According to r2SCAN+SOC, NbCuAl (I4mm, #107) has a cell volume of 88.15 Å³, a number of atoms in the cell of 6 and a volume per atom of 14.69 Å³.
According to optB88-vdW, eta-AuSn<sub>4</sub> (Ccce, #68) has a cell volume (Z = 4) of 542.2 Å³.
According to r2SCAN+rVV10, InSiPS (R3m, #160) has a cell volume (hexagonal axes, 12 atoms) of 279.2 Å³ and a volume per atom of 23.27 Å³.
At the PBEsol level, rhombohedral trinickel carbide shows a cell volume (hexagonal axes, Z = 6) of 227.5 Å³ and a volume per atom of 9.480 Å³.
According to WC, CdZn<sub>2</sub>SSe<sub>2</sub> (Cm, #8) has a cell volume of 283.0 Å³ and a number of atoms in the cell of 12.
At the optB88-vdW level, Na<sub>2</sub>LiBi<sub>3</sub>S<sub>6</sub> (C2/m, #12) shows a cell volume (24 atoms) of 570.0 Å³.
According to PBE, Hg5Sn (R32) has a cell volume (hexagonal axes, 18 atoms) of 482.0 Å³ and a volume per atom of 26.78 Å³.
At the PBEsol level, In<sub>2</sub>GaAlO<sub>4</sub> (P-3m1, #164) shows a cell volume of 97.42 Å³ and a number of formula units Z of 1.
According to optB88-vdW, SnSi<sub>5</sub>C<sub>2</sub>Ge<sub>4</sub> (Pm, #6) has a cell volume (12 atoms) of 226.7 Å³.
According to r²SCAN, Pt<sub>4</sub>ZnCd<sub>2</sub>Al (Fmm2, #42) has a cell volume (32 atoms) of 502.1 Å³ and a volume per atom of 15.69 Å³.
At the vdW-DF-C09 level, SnSi<sub>2</sub>O<sub>6</sub> (C2, #5) shows a cell volume (Z = 2) of 233.0 Å³.
At the HSE06 level, Ag<sub>2</sub>RuNbO<sub>6</sub> (C2, #5) shows a cell volume (20 atoms) of 274.8 Å³.
At the r2SCAN+rVV10 level, Zn<sub>3</sub>ZrS<sub>5</sub> (Pnma, #62) shows a cell volume of 1459 Å³, a number of formula units Z of 8 and a volume per atom of 20.26 Å³.
According to r2SCAN+U+rVV10, CdMnGeO<sub>4</sub> (Pnma, #62) has a cell volume of 357.6 Å³ and a number of atoms in the cell of 28.
At the PBE level, Zn<sub>2</sub>Sn<sub>2</sub>P<sub>3</sub>As (C2, #5) shows a cell volume of 387.7 Å³ and a number of formula units Z of 2.
According to r²SCAN, Mg2HfTiPd4Cd2 (C2/m) has a cell volume of 347.8 Å³ and a number of formula units Z of 2.